crystal & symmetry & functional & orbital contribution to the Ti magnetic moment with spins oriented along the a axis [μ_B] & orbital contribution to the Fe magnetic moment with spins oriented along the a axis [μ_B] & orbital contribution to the Sn magnetic moment with spins oriented along the a axis [μ_B] \\
\hline
TiFe$_{4}$Sn & F$\bar{4}$3m & r2SCAN+SOC & -0.022 & 0.044 & 0.004 \\